r2SCAN predicts that Ti2Mg2KrF14 (P-1, no. 2) has a net moment of 0.00 μB/formula unit.